Within r²SCAN, Am6MoO12 in R-3, No. 148 is found to have a site moments (Am) of 5.27 μB and a site moments (Mo) of 0.34 μB. Within r²SCAN, PtAg6Au12 in R-3, No. 148 is found to have a computed band gap of 0.0 eV. RbAgZrTe3 in P21/m, No. 11 was studied in r²SCAN+rVV10, where its hole mass (along b) equals 0.19 m_e, its hole mass (along [101]) equals 0.89 m_e and its hole mass (at 13° from [10−1]) equals 4.9 m_e. Y4AuAsTe2 in P2/m was studied in r²SCAN+rVV10, where its mean interband ε2 from 800 to 2500 nm equals 18. Ba3Nd4O9 in Cc, No. 9 was studied in r²SCAN, where its shear modulus equals 43 GPa and its Young's modulus equals 112 GPa. Y4Mg5Sn6 in Cmc21, No. 36 was studied in r²SCAN, where its nearest neighbours (Mg–Sn) equals 2.75 Å, its nearest neighbours (Sn–Sn) equals 2.86 Å and its nearest neighbours (Y–Sn) equals 3.12 Å. Cmc21 Si2N2O(110) on R-3c LaAlO3(0001) was studied in r²SCAN+rVV10 with HSE06 band edges, where its valence offset (film less substrate) equals 2.05 eV and its conduction offset (film less substrate) equals 3.46 eV. Fe8GaGe2 in Immm, No. 71 was studied in r²SCAN, where its site moments (Ga) equals -0.12 μB and its site moments (Ge) equals -0.11 μB. Within r²SCAN, Ti5Pd in Cmmm, No. 65 (+1% uniaxial strain parallel to [100]) is found to have a volume of 17 Å³/atom. Within HSE, KCo5S8 in C2/m, No. 12 is found to have a computed band gap of 1.3 eV. Ba3AlSb3 in Cmce, No. 64 (T = 300 K) was studied in r²SCAN+rVV10, where its median free path (heat carriers) equals 24 nm, its median speed (heat carriers) equals 1.6 km/s and its median lifetime (heat carriers) equals 13 ps. MgIrCuZn in F-43m, No. 216 was studied in r²SCAN, where its absorption of a small sphere in water (400 to 700 nm) equals 24 μm²/μm³ and its absorption of a small sphere in water (700 to 1350 nm) equals 4.2 μm²/μm³. Ni6PdO8 in Fm-3m, No. 225 was studied in r²SCAN+U (remark: without LO-TO splitting), where its highest zone-center phonon equals 582 cm-1. Within r²SCAN, Sr2CaAu6 in P6/mmm, No. 191 is found to have an interband ε2 (0.5 eV) of 32, an interband ε2 (0.75 eV) of 6.7, an interband ε2 (1 eV) of 3.0, an interband ε2 (1.25 eV) of 2.9, an interband ε2 (1.5 eV) of 10 and an interband ε2 (2 eV) of 11. YCu2Al9 in I41/amd, No. 141 was studied in r²SCAN, where its colour CIELAB (L*) equals 90, its colour CIELAB (a*) equals 0.00, its colour CIELAB (b*) equals 2 and its colour CIELAB (C*) equals 2. Within DD-r²SCANH, β-BaZrF6 ((001) biaxial strain, ε = -1.5%) is found to have a computed band gap of 11.9 eV. Within r²SCAN+rVV10, C10H16Cl4CuN2 in P1, No. 1 is found to have a formation energy of -0.3 eV/atom. Within r²SCAN, Ti2MoRh in P4/mmm, No. 123 is found to have a bulk modulus of 195 GPa. Within r²SCAN, MoNiP2 in P63/mmc, No. 194 is found to have a bulk modulus of 200 GPa. ordered K1.5Na0.5PuO3 in C2/c, No. 15 was studied in r²SCAN, where its computed least direct gap equals 0.96 eV. Within r²SCAN, SrLaMg2 in P4/mmm, No. 123 is found to have a reflectance (450 nm) of 49 %, a reflectance (550 nm) of 57 %, a reflectance (633 nm) of 58 % and a reflectance (650 nm) of 58 %. Within r²SCAN+rVV10 shifted to the HSE06 gap, Mg2CdBr6 in P-31m, No. 162 is found to have a refractive index at long wavelengths of 1.89, an electronic permittivity of 3.57, a refractive index at 589 nm of 1.93, a birefringence at long wavelengths of 0.032, a birefringence at 589 nm of 0.035 and a Abbe number of 32. BaSnWO6 in P312, No. 149 (in the unit cell of SrSnWO6) was studied in GGA-PBEsol (remark: without LO-TO splitting), where its highest zone-center phonon equals 789 cm-1. PdCu2Ag in P4/mmm, No. 123 was studied in r²SCAN, where its field gradient Vzz (Pd) equals 0.77 ×10²¹ V/m², its field gradient's asymmetry (Pd) equals 0.00, its quadrupole coupling size (Pd) equals 12.4 MHz, its highest NQR line (Pd) equals 3.71 MHz, its field gradient Vzz (Cu) equals 2.07 ×10²¹ V/m² and its field gradient's asymmetry (Cu) equals 0.22.